| Crystal | Space group | Theory | Remark | Result |
|---|---|---|---|---|
| Ba2Br6Sr | #189 | r2SCAN | - | conventional cell volume (9 atoms) 294.1 Å³ |
| cinnabar-type mercury telluride | - | PET-OMat-S+D3(BJ) (machine-learned potential) | - | conventional cell volume 182.6 Å³; number of formula units Z 3 |
| H6K3Sc | #12 | r2SCAN+rVV10 | - | conventional cell volume 353.7 Å³; number of formula units Z 2; volume per atom 17.69 Å³ |
| BiInPb4 | #38 | r2SCAN | - | conventional cell volume (Z = 2) 366.6 Å³; volume per atom 30.55 Å³ |
| AlFeLa2O6 | #123 | PBEsol | - | conventional cell volume (Z = 1) 108.4 Å³ |
| ordered Sc0.4In0.6N | #160 | r2SCAN | - | conventional cell volume (hexagonal axes, 30 atoms) 453.3 Å³; volume per atom 15.11 Å³ |
| CeIr4O12Os3 | #2 | r2SCAN+U | - | conventional cell volume (Z = 1) 226.4 Å³ |
| Na2Sb4O11 | R-3c | PET-OMat-S+D3(BJ) (machine-learned potential) | - | conventional cell volume (hexagonal axes) 1226 Å³; number of formula units Z 6 |
| alpha-Zr | P63/mmc | PET-OMAD-S (machine-learned potential) | - | conventional cell volume 44.92 Å³; number of atoms in the cell 2 |
| HfO8Sn2Zr | #71 | r2SCAN | - | conventional cell volume 298.4 Å³; number of formula units Z 2 |
| CuRbS3Zr | #63 | PBEsol | - | conventional cell volume 525.4 Å³; number of atoms in the cell 24 |
| Mn2NZn2 | #123 | r2SCAN | doubtful: it relaxed to a cell whose proportions differ from the given one's by over 8% | conventional cell volume (Z = 1) 67.19 Å³ |
| Se6Tl3UY2 | #12 | r2SCAN+rVV10 | - | conventional cell volume 699.1 Å³; number of atoms in the cell 24 |
| ordered In0.5Al0.5Bi | #122 | r2SCAN+rVV10 | - | conventional cell volume 554.9 Å³; number of atoms in the cell 16 |
| cobalt(II) oxide | #36 | PBEsol | - | conventional cell volume (Z = 4) 83.81 Å³; volume per atom 10.48 Å³ |
| Sc2FeZn | P4/mmm | r2SCAN | - | conventional cell volume 70.84 Å³; number of atoms in the cell 4; volume per atom 17.71 Å³ |
| InAl5PAs5 | P3m1 | SevenNet-0 (machine-learned potential) | - | conventional cell volume 287.8 Å³; number of atoms in the cell 12 |
| Cl9Cs3Na2Pu | #164 | r2SCAN+U | - | conventional cell volume 482.8 Å³; number of atoms in the cell 15 |
| B20 ruthenium monosilicide | - | GAM | - | conventional cell volume (Z = 4) 99.34 Å³ |
| FeMgO2 | #123 | PBE | - | conventional cell volume 41.12 Å³; number of atoms in the cell 4 |
| ordered Ga0.5Al0.5As0.5P0.5 | #24 | r2SCAN+D3(BJ)-ATM | - | conventional cell volume (16 atoms) 341.5 Å³ |
| CaMoN3 | #12 | r2SCAN | - | conventional cell volume (Z = 4) 279.0 Å³ |
| Au2CaS2 | #141 | r2SCAN+rVV10 | - | conventional cell volume (20 atoms) 434.4 Å³ |
| KRhSb | #129 | r2SCAN | - | conventional cell volume (6 atoms) 191.3 Å³; volume per atom 31.88 Å³ |